Computed values

We ran r2SCAN on YHfP2 (R-3m) and found that its electronic density of states at the Fermi level N(E_F) is 0.35 per eV per atom.